DFT results

| Compound | Space group | Functional | Remark | Result |
|---|---|---|---|---|
| Ag2ZnGeTe4 | I-4 | r2SCAN + spin-orbit coupling | The undoped crystal's own electrons and holes change the coefficient by 10 μV/K or more up to 10¹⁹ per cm³ at 600 K and up to 10¹⁹ at 900 K, and the second set's often at heavier doping and lower temperature too. Those values, of which some even have their sign reversed, hang on the gap, and on giving electrons and holes the same relaxation time. r2SCAN usually makes a gap too narrow. HSE06 gives these bands a gap of 0.72 eV | undoped Seebeck coefficient (a, 300 K) -301 μV/K; undoped Seebeck coefficient (a, 600 K) -118 μV/K; undoped Seebeck coefficient (a, 900 K) -61 μV/K; undoped Seebeck coefficient (c, 300 K) -128 μV/K; undoped Seebeck coefficient (c, 600 K) -46 μV/K; undoped Seebeck coefficient (c, 900 K) 18 μV/K |
| BeHg4Se5 | I-4, #82 | r2SCAN + spin-orbit coupling | The undoped crystal's own electrons and holes change the coefficient by 10 μV/K or more up to 10¹⁹ per cm³ at 300 K, up to 10¹⁹ at 600 K and up to 10²⁰ at 900 K, and the second set's often at heavier doping and lower temperature too. Those values, of which some even have their sign reversed, hang on the gap, and on giving electrons and holes the same relaxation time. r2SCAN usually makes a gap too narrow. HSE06 gives these bands a gap of 0.50 eV | undoped Seebeck coefficient (300 K) -117 μV/K; undoped Seebeck coefficient (600 K) -92 μV/K; undoped Seebeck coefficient (900 K) -82 μV/K |